Computed values

When ordered YBr1.5Cl1.5 in R3, #146 is calculated with r2SCAN+rVV10, the volume of the conventional unit cell (hexagonal axes, 24 atoms) is 772.1 Å³.
We ran PET-OMAD-S (machine-learned potential) on TiSnS3Se in C2/m, #12 and found that its volume of the conventional unit cell (Z = 4) is 519.4 Å³ and its volume per atom is 21.64 Å³.
When ordered Rb0.5Li0.5TaO3 in R32, #155 is calculated with PET-MAD-S 1.6 (machine-learned potential), the volume of the conventional unit cell (hexagonal axes) is 374.6 Å³, the number of atoms in the cell is 30 and the volume per atom is 12.49 Å³.
We ran PBEsol on Ba2PtIrSb2 in P-6m2, #187 and found that its volume of the conventional unit cell is 171.1 Å³, its number of formula units Z is 1 and its volume per atom is 28.52 Å³.
When LaYO2Te in Cmcm is calculated with r2SCAN, the volume of the conventional unit cell (20 atoms) is 417.8 Å³.
We ran r2SCAN on Ti4Pd2In5 in P2/m, #10 and found that its volume of the conventional unit cell (Z = 1) is 209.3 Å³.
When L10 NiFe in P4/mmm is calculated with PBEsol, the volume of the conventional unit cell (Z = 1) is 21.52 Å³.
When ErCu4Au in F-43m, #216 is calculated with r2SCAN, the volume of the conventional unit cell (24 atoms) is 346.3 Å³.
We ran r2SCAN+U on Gd7Cu16WO32 in C2, #5 and found that its volume of the conventional unit cell (112 atoms) is 1228 Å³.
We ran r2SCAN on tetragonal Ta5Si3 and found that its volume of the conventional unit cell is 505.0 Å³ and its number of formula units Z is 4.
When NiCo2Ge2 in P3m1, #156 is calculated with PET-OMat-S (machine-learned potential), the volume of the conventional unit cell (5 atoms) is 64.95 Å³.
When LaScPt2Ge2 in P-3m1, #164 is calculated with r2SCAN, the volume of the conventional unit cell (6 atoms) is 119.8 Å³ and the volume per atom is 19.97 Å³.
When Mg2La2Ag2Si3Ge in C2, #5 is calculated with r2SCAN+SOC, the volume of the conventional unit cell is 413.2 Å³, the number of formula units Z is 2 and the volume per atom is 20.66 Å³.
When V2SeP in P-6m2, #187 is calculated with PBEsol, the volume of the conventional unit cell is 55.65 Å³, the number of formula units Z is 1 and the volume per atom is 13.91 Å³.
When ordered AlAs0.8Sb0.2 in I-4m2, #119 is calculated with r2SCAN+D3(BJ)-ATM, the volume of the conventional unit cell is 476.9 Å³, the number of atoms in the cell is 20 and the volume per atom is 23.84 Å³.
We ran r2SCAN on MoFeIr6 in P4/mmm, #123 and found that its volume of the conventional unit cell (8 atoms) is 113.2 Å³ and its volume per atom is 14.15 Å³.